First-principles data

[r2SCAN] Ti2Sn [P63/mmc]: ΔE_f = -0.37 eV atom⁻¹
[r2SCAN] ordered Rb₀.₅Li₀.₅YO₂ [R3̄m]: ΔE_f = -3.00 eV atom⁻¹
[PBE] Ge5C3 [P-43m]: ΔE_f = 0.60 eV atom⁻¹
[PBE] Ta₆GaSn [Pm3̄]: ΔE_f = -0.04 eV atom⁻¹
[r2SCAN+rVV10] zinc-blende calcium monotelluride, no spin: ΔE_f = -1.60 eV atom⁻¹; vs experimental value: CaTe (Fm-3m): formation enthalpy -1.37 eV/atom
[PBEsol] ZnPt [Pm3̄m]: ΔE_f = -0.52 eV atom⁻¹
[PW91] TiVMo₂N₄ [P6̄m2], 1 + 1 superlattice (remark: doubtful: it includes the strain energy of another functional's geometry): ΔE_f = -0.90 eV atom⁻¹
[r2SCAN] NaNiGe [P4/nmm]: ΔE_f = -0.23 eV atom⁻¹
[HSE06] Cs₃Ag₂AuP₂ [C2/m]: ΔE_f = -0.42 eV atom⁻¹
[r2SCAN+D4] AsPS₂Br₄ [P1]: ΔE_f = -0.21 eV atom⁻¹
[r2SCAN+rVV10] CsCu₃S₂ [P3̄m1]: ΔE_f = -0.59 eV atom⁻¹
[r2SCAN+rVV10] ordered GeSe₀.₇₅S₀.₂₅ [Pm]: ΔE_f = -0.23 eV atom⁻¹
[r2SCAN] La₂YbSb₄ [P4̄m2]: ΔE_f = -1.11 eV atom⁻¹
[PBE0] BaGaO(BO3) [P3]: ΔE_f = -2.52 eV atom⁻¹
[PBE] Tl₂SiS₃ [P1̄]: ΔE_f = -0.60 eV atom⁻¹
[r2SCAN+rVV10] LiAl2Br6Cl [P21]: ΔE_f = -1.39 eV atom⁻¹
[r2SCAN] SrPbMoO₅ [C2/m]: ΔE_f = -2.31 eV atom⁻¹
[RPBE] C15 HfW₂: ΔE_f = -0.17 eV atom⁻¹
[r2SCAN] Li3Al2Nb3O12 [R3]: ΔE_f = -2.88 eV atom⁻¹
[PBE] LaSbTe [Pnma]: ΔE_f = -1.28 eV atom⁻¹
[HSE06] Ba₂BiTaO₆ [C2/m]: ΔE_f = -2.58 eV atom⁻¹
[r2SCAN+rVV10] potassium hexafluorobismuthate(V) [Pmn2₁]: ΔE_f = -2.40 eV atom⁻¹
[optB86b-vdW] nitryl chloride [P2₁]: ΔE_f = -0.28 eV atom⁻¹
[r2SCAN] cobalt(IV) oxide [Pa3̄]: ΔE_f = -1.00 eV atom⁻¹